At the r²SCAN level, vaterite-type BO3Tm (C2/c) shows a shear modulus of 112 GPa and an elastic modulus (E) of 281 GPa. At the r²SCAN level, In3Y2Zn (Pmm2) shows a shear modulus of 45.0 GPa, an elastic modulus (E) of 111 GPa, a Poisson's ratio ν of 0.23, a calculated density of 6.81 g cm⁻³, a bulk modulus (K) of 66.8 GPa and an elastic anisotropy index Aᵁ of 0.38.